First-principles data

Q: What does hybrid DFT (HSE06) give for Mn2SiF8 (space group C2/m)?
A: The largest sphere-integrated Mn moment magnitude is 4.26 μ_B.

Task: estimate the DFT (r2SCAN) result for half-Heusler CoTiAs (at 600 kelvin).
Answer: frequency at which the normalised accumulated lattice thermal conductivity reaches 50% 135 cm-1 and frequency at which the normalised accumulated lattice thermal conductivity reaches 90% 229 cm-1

Q: What does r2SCAN+U give for Cs2Ce3Br8 (space group P-1)?
A: The average Bader charge of Cs is 0.87 e, the average Bader charge of Ce is 1.49 e and the average Bader charge of Br is -0.78 e.

Task: estimate the DFT (r2SCAN) result for CoVAs (space group F-43m, #216).
Answer: NN Co–As separation 2.38 angstrom and NN V–Co separation 2.38 angstrom

Q: What does r2SCAN+rVV10 give for CsIn2NpI6 (space group R3)?
A: The conduction-band density-of-states effective mass is 16 m_0, the 300 K effective density of conduction-band states NC is 1.6e+21 cm⁻³, the energy distance to the next-lowest conduction band with the same spin orientation is 0.05 eV, the spin splitting between the conduction band edges is 0.78 eV, the mh is 0.73 m_0 and the hole DOS effective mass is 0.43 m_0.

Q: What does r2SCAN+U give for Ti3Sm3O8Se2 (space group P21/m, #11)?
A: The 4p orbital population per Se atom (occupied states) is 4.7 and the occupied Se 4p band center relative to the valence band maximum is -2.09 eV.

Q: What does DFT (r2SCAN) give for ThLi2K2S4 (space group C2/m, #12)?
A: The abs(CQ) for Li is 0.039 MHz, the frequency of the uppermost Li NQR line is 0.022 MHz, the electric field gradient (EFG) Vzz at thorium nuclei is 18.6 ×10²¹ V/m², the ηQ(Th) is 0.01, the abs(CQ) for Th is 1399 MHz and the frequency of the uppermost Th NQR line is 420 MHz.

Task: estimate the DFT (r2SCAN) result for PaThSbN2 (space group I4mm, #107).
Answer: 2p orbital population per N atom (occupied states) 3.7 and occupied N 2p band center relative to the valence band maximum -3.78 eV

Task: estimate the DFT (r2SCAN) result for V6CoAs (space group Pm-3).
Answer: site-projected magnetic moment of V 0.15 μ_B and site-projected magnetic moment of Co 1.13 μ_B

Q: What does r2SCAN+U give for Ca2NiCoSi4O12 (space group C2)?
A: The root-mean-square displacement of cobalt atoms along a at 298 K is 0.069 angstrom, the r.m.s. amplitude of vibration of cobalt parallel to the b axis at 298 K is 0.072 angstrom, the u_rms of Co along c at 298 K is 0.067 angstrom, the root-mean-square displacement of silicon atoms along a at 298 K is 0.060 angstrom, the r.m.s. amplitude of vibration of silicon parallel to the b axis at 298 K is 0.065 angstrom and the u_rms of Si along c at 298 K is 0.060 angstrom.

Q: What does r2SCAN+rVV10 give for PuSO7Te (space group P21/c, #14)?
A: The magnetic moment per atom is 0.40 μ_B/atom.

Task: estimate the DFT (r2SCAN) result for ordered In0.875Al0.125Sb (space group Pmm2, #25) (-4.5% uniaxial deformation along [001]).
Answer: unit cell dimension c 12.30 angstrom

Q: What does DFT (r2SCAN) give for antiperovskite AlCe3N?
A: The ε1 at 633 nm is -5.7 and the imaginary dielectric function ε2(633 nm) is 18.

Q: What does r2SCAN + SOC give for holes in AlGaSrTe4 (space group P4/nbm, #125) (remark: The undoped crystal's own electrons and holes change the coefficient by 10 μV/K or more up to 10¹⁸ per cm³ at 900 K, and the second set's often at heavier doping and lower temperature too. Those values hang on the gap, and on giving electrons and holes the same relaxation time. r2SCAN usually makes a gap too narrow. HSE06 gives these bands a gap of 1.33 eV)?
A: The Seebeck coefficient (1e+18 cm⁻³ doping, 900 K) is 637 μV/K, the Seebeck coefficient (1e+19 cm⁻³ doping, 900 K) is 481 μV/K, the Seebeck coefficient (1e+20 cm⁻³ doping, 900 K) is 287 μV/K and the Seebeck coefficient (1e+21 cm⁻³ doping, 900 K) is 113 μV/K.

Q: What does hybrid DFT (HSE06) give for ordered Mg0.25Cd0.75Se0.25Te0.75 (space group P3m1, #156)?
A: The calculated energy gap is 1.41 eV.

Q: What does r2SCAN+rVV10 with HSE06 band edges give for cubic scandium nitride (100) with an ε-GaSe(0001) overlayer?
A: The valence band offset (GaSe relative to ScN) is -1.25 eV and the conduction band offset (GaSe relative to ScN) is -0.39 eV.

Q: What does r2SCAN + SOC give for electrons in AgCuAl2S4 (space group I-42m)?
A: The Seebeck coefficient (1e+18 cm⁻³ doping, 600 K) is -410 μV/K, the Seebeck coefficient (1e+19 cm⁻³ doping, 600 K) is -219 μV/K and the Seebeck coefficient (1e+20 cm⁻³ doping, 600 K) is -75 μV/K.

Task: estimate the HSE06+D3(BJ) result for TiAuCl6 (space group P-1) (on the lattice of ZrAuCl6).
Answer: magnetic moment per atom 0.12 μ_B/atom

Q: What does hybrid DFT (HSE06) give for substitutional F on the O site adjacent to a H interstitial defect in monoclinic gallium(III) oxide?
A: The E_bind (Fermi level at the host's own trapped hole's level, energy cost of separating the pair) is -0.34 eV, the E_bind (EF at midgap, energy cost of separating the pair) is -0.34 eV, the E_bind (EF at the CBM, energy cost of separating the pair) is 0.35 eV and the E_bind (neutral defects, energy cost of separating the pair) is 0.35 eV.

Task: estimate the hybrid DFT (HSE06) result for Cu2SrSe2 (space group I4/mmm, #139).
Answer: formation enthalpy -1.02 eV/atom

Task: estimate the DFT (r2SCAN) result for Ag2ZrMg (space group Fm-3m, #225).
Answer: B0 100 GPa

Q: What does r2SCAN+U give for brownmillerite dicalcium ferrite?
A: The magnetic moment per atom is 0.00 μ_B/atom.

Q: What does r2SCAN+rVV10 give for chalcopyrite CuBS2(110) on tetragonal Na2HgO2(110)?
A: The work per unit area to separate the interface into two free surfaces is 0.67 J m-2, the shortest interatomic distance across the interface is 1.40 angstrom and the interface dipole barrier is 1.72 eV.

Task: estimate the r2SCAN+U result for Bi2NiGeO6 (space group R3).
Answer: valence-band separation Ev1 − Ev2 within the VBM spin channel 0.06 eV

Task: estimate the DFT (r2SCAN) result for Ga2Zn2Hf (space group Cmcm, #63).
Answer: interband ε2 at 3 eV 23 and interband ε2 at 5 eV 9.6

Task: estimate the r2SCAN+U+rVV10 result for CoN4H10S2O8 (space group P-1, #2).
Answer: 3d orbital population per Co atom (occupied states) 7.2, occupied Co 3d band center relative to the valence band maximum -2.31 eV, 2p orbital population per N atom (occupied states) 3.8, occupied N 2p band center relative to the valence band maximum -6.85 eV, 1s orbital population per H atom (occupied states) 0.4 and occupied H 1s band center relative to the valence band maximum -7.57 eV

Q: What does DFT (r2SCAN) give for GaCuPtMn (space group F-43m, #216)?
A: The volume-specific absorption cross-section σ_abs/V of a small sphere in H₂O (400–700 nm) is 22 μm²/μm³ and the volume-specific absorption cross-section σ_abs/V of a small sphere in H₂O (700–1350 nm) is 7.9 μm²/μm³.

Task: estimate the r2SCAN+rVV10 result for C12H20CuN12Na2O18 (space group P-1, #2).
Answer: electric field gradient (EFG) Vzz at sodium nuclei 0.36 ×10²¹ V/m², ηQ(Na) 0.30, abs(CQ) for Na 0.899 MHz, frequency of the uppermost Na NQR line 0.456 MHz, electric field gradient (EFG) Vzz at copper nuclei -4.47 ×10²¹ V/m² and ηQ(Cu) 0.96

Q: What does DFT (r2SCAN) give for VSrO3F (space group P21/m, #11)?
A: The crystallographic density Dx is 3.77 g/cm³, the energy relative to competing phases is 28 meV atom⁻¹ and the atomization energy per atom is 5.79 eV/atom.

Task: estimate the PBE0 result for S on O's site next to a vacancy of Si in alpha-quartz SiO2 (space group P3221).
Answer: (+2/0) thermodynamic transition level above the valence band edge 4.23 eV and (0/−2) thermodynamic transition level above the valence band edge 5.83 eV

Q: What does DFT (r2SCAN) give for Ga2MgSiN4 (space group I-42m, #121) (at 600 kelvin)?
A: The median mean free path of heat-carrying phonons is 100 nm, the median heat-carrier speed is 4.8 km/s and the median lifetime of heat-carrying phonons is 19 ps.

Q: What does DFT (r2SCAN) give for Pr2N (space group P-3m1, #164)?
A: The B0 is 57 GPa.